With GGA-PBE, we obtain for trigonal Ag<sub>2</sub>PtNi in No. 156 a volume of the conventional unit cell (Z = 1) of 62.31 Å³.

With rev-vdW-DF2, we obtain for triclinic BaAg<sub>2</sub>HfSe<sub>3</sub>S in No. 1 a volume of the conventional unit cell (Z = 1) of 219.2 Å³.

Calculations on orthorhombic Ba<sub>4</sub>Ag<sub>3</sub>Zn in No. 25 with r2SCAN+rVV10 yield a volume of the conventional unit cell of 282.2 Å³, a number of atoms in the cell of 8 and a volume per atom of 35.27 Å³.

Calculations on orthorhombic LaPd<sub>2</sub>As<sub>2</sub> in No. 69 with r2SCAN+rVV10 yield a volume of the conventional unit cell (20 atoms) of 386.4 Å³ and a volume per atom of 19.32 Å³.

With HSEsol+SOC, we obtain for trigonal Ca<sub>2</sub>PdAu<sub>3</sub>Al<sub>2</sub> in No. 156 a volume of the conventional unit cell of 159.3 Å³, a number of atoms in the cell of 8 and a volume per atom of 19.92 Å³.

With r²SCAN, we obtain for Mg2Cd3STe4 in Imm2 a volume of the conventional unit cell (20 atoms) of 644.3 Å³ and a volume per atom of 32.22 Å³.

With r²SCAN, we obtain for hexagonal Sc<sub>10</sub>NiZn<sub>3</sub> in No. 194 a volume of the conventional unit cell of 584.4 Å³ and a number of atoms in the cell of 28.

With GGA-PBEsol, we obtain for trigonal GaIn<sub>2</sub>PAs<sub>2</sub> in No. 156 a volume of the conventional unit cell (6 atoms) of 152.4 Å³.

With PET-OMat-S (machine-learned potential), we obtain for Hf3NiSi4 in Pm a volume of the conventional unit cell of 130.0 Å³ and a number of atoms in the cell of 8.

With r²SCAN, we obtain for rhombohedral TiWCN in No. 160 a volume of the conventional unit cell (hexagonal axes, Z = 3) of 121.1 Å³.

Calculations on Ti3GeO8 in P3m1 with LDA yield a volume of the conventional unit cell (Z = 1) of 272.4 Å³.

Calculations on monoclinic ZrTiSe<sub>2</sub>Te<sub>2</sub> in No. 10 with r2SCAN+D3(BJ) yield a volume of the conventional unit cell of 159.5 Å³, a number of atoms in the cell of 6 and a volume per atom of 26.59 Å³.

Calculations on LaMgPd4Ga2 in R-3m with r²SCAN yield a volume of the conventional unit cell (hexagonal axes, 24 atoms) of 428.4 Å³.

Calculations on orthorhombic WMo in No. 65 with LDA yield a volume of the conventional unit cell (4 atoms) of 60.76 Å³ and a volume per atom of 15.19 Å³.

With MACE-MPA-0 (machine-learned potential), we obtain for LaLuFe2O6 in R32 a volume of the conventional unit cell (hexagonal axes) of 360.4 Å³, a number of atoms in the cell of 30 and a volume per atom of 12.01 Å³.

Calculations on delafossite PdCoO<sub>2</sub> with LDA yield a volume of the conventional unit cell (hexagonal axes) of 117.9 Å³ and a number of formula units Z of 3.